| compound | space group | functional | result |
|---|---|---|---|
| In3O4I | P4/mmm | PBEsol | volume of the unit cell 132.0 Å³; number of atoms in the cell 8 |
| VGaO2 | R-3m | r²SCAN | unit cell volume (hexagonal axes) 131.7 Å³; number of formula units Z 3; volume per atom 10.98 Å³ |
| ZrMo3Se2Te6 | P3m1 | BEEF-vdW | conventional cell volume (Z = 1) 321.6 Å³; volume per atom 26.80 Å³ |
| Zn2STe | R3m | PBE+D3(BJ) | volume of the conventional unit cell (hexagonal axes) 282.6 Å³; number of formula units Z 3; volume per atom 23.55 Å³ |